thortveitite-type YPS was studied in r2SCAN shifted to the HSE06 gap, where its refractive index at long wavelengths equals 1.71, its electronic permittivity equals 2.91, its refractive index at 589 nm equals 1.72, its birefringence at long wavelengths equals 0.051, its birefringence at 589 nm equals 0.053 and its Abbe number equals 64. Measurements on Y2Si2O7 (phase not stated) find a refractive index of 1.731 (at 589 nm, least principal value).

CuGaAlO4 (space group P4122) was studied in r2SCAN shifted to the HSE06 gap, where its refractive index at long wavelengths equals 1.87, its electronic permittivity equals 3.50, its refractive index at 589 nm equals 1.90, its birefringence at long wavelengths equals 0.133, its birefringence at 589 nm equals 0.156 and its Abbe number equals 33.

Within r2SCAN+rVV10 shifted to the HSE06 gap, C₁₂H₂₈O₄P₂PtS₄ (space group P1̄) is found to have a refractive index at long wavelengths of 1.75, an electronic permittivity of 3.05, a refractive index at 589 nm of 1.78, a birefringence at long wavelengths of 0.172, a birefringence at 589 nm of 0.198 and a Abbe number of 31.

Tl₃TeCl₇ (space group Cm) was studied in r2SCAN+rVV10 shifted to the HSE06 gap, where its refractive index at long wavelengths equals 2.13, its electronic permittivity equals 4.52, its refractive index at 589 nm equals 2.27, its birefringence at long wavelengths equals 0.086, its birefringence at 589 nm equals 0.138 and its Abbe number equals 9.0.

Cs2Na2PuS4 (space group C2/m) was studied in r2SCAN+rVV10 shifted to the HSE06 gap, where its refractive index at long wavelengths equals 2.14, its electronic permittivity equals 4.58, its refractive index at 589 nm equals 2.39, its birefringence at long wavelengths equals 0.160, its birefringence at 589 nm equals 0.339 and its onset of direct absorption at 1 per μm equals 1.96 eV.

Within r2SCAN+U shifted to the HSE06 gap, NiWO₄ (nickel tungsten oxide) (space group C2/m) is found to have a refractive index at long wavelengths of 2.09, an electronic permittivity of 4.37, a refractive index at 589 nm of 2.15, a birefringence at long wavelengths of 0.059, a birefringence at 589 nm of 0.064 and a Abbe number of 27.

Within r2SCAN shifted to the HSE06 gap+SOC, CaBi₆O₄(PO₄)₄ (space group P1̄) is found to have a refractive index at long wavelengths of 2.06, an electronic permittivity of 4.23, a refractive index at 589 nm of 2.12, a birefringence at long wavelengths of 0.057, a birefringence at 589 nm of 0.065 and a Abbe number of 25.

BaZn(CO₃)₂ (space group R3̄) was studied in r2SCAN shifted to the HSE06 gap, where its refractive index at long wavelengths equals 1.69, its electronic permittivity equals 2.86, its refractive index at 589 nm equals 1.71, its birefringence at long wavelengths equals 0.168, its birefringence at 589 nm equals 0.178 and its Abbe number equals 61.